Simulation summary

According to LDA, Al4P3N in P-43m has a volume of the unit cell of 135.7 Å³ and a number of formula units Z of 1.
At the PBEsol level, Al2TeSe in Ima2 shows a volume of the unit cell of 387.7 Å³ and a number of formula units Z of 4.
According to SevenNet-0 (machine-learned potential), PbSrK2Ge2O7 in P3, No. 143 has a volume of the unit cell (Z = 1) of 246.6 Å³.
According to LAK, C15 NbCr2 in Fd-3m has a volume of the unit cell of 375.6 Å³ and a number of atoms in the cell of 24.
At the PBEsol level, BiZnS2I in C2/m, No. 12 shows a volume of the unit cell of 476.3 Å³ and a number of formula units Z of 4.
At the PBE level, Sn3Si7C2 in P3m1 shows a volume of the unit cell of 260.1 Å³ and a number of atoms in the cell of 12.
At the r2SCAN level, ZnNaRbSe2 in I-4m2, No. 119 shows a volume of the unit cell of 270.0 Å³ and a number of formula units Z of 2.
At the r2SCAN+rVV10 level, AuGeSe3 in C2/m shows a volume of the unit cell of 524.6 Å³, a number of formula units Z of 4 and a volume per atom of 26.23 Å³.
According to r2SCAN+SOC, AgAuCaSr in F-43m, No. 216 has a volume of the unit cell of 418.6 Å³, a number of formula units Z of 4 and a volume per atom of 26.17 Å³.
According to r2SCAN, Y2SrF8 in C2/m, No. 12 has a volume of the unit cell (22 atoms) of 290.2 Å³.
According to optPBE-vdW, NbPt2Se4Te2 in C2/m has a volume of the unit cell of 464.7 Å³, a number of formula units Z of 2 and a volume per atom of 25.82 Å³.
At the PBEsol level, Y3GaN4 in P-43m, No. 215 shows a volume of the unit cell (Z = 1) of 128.6 Å³.
According to r2SCAN, silver metaniobate (AgNbO3) in C2/m, No. 12 has a volume of the unit cell of 321.2 Å³ and a number of atoms in the cell of 20.
According to r2SCAN, CdNi3N in Pm-3m, No. 221 has a volume of the unit cell of 55.60 Å³ and a number of formula units Z of 1.
At the PBEsol level, TaGe in F-43m, No. 216 shows a volume of the unit cell (8 atoms) of 197.2 Å³ and a volume per atom of 24.65 Å³.
At the r2SCAN level, NiV12 in R-3m, No. 166 shows a volume of the unit cell (hexagonal axes, 39 atoms) of 524.9 Å³.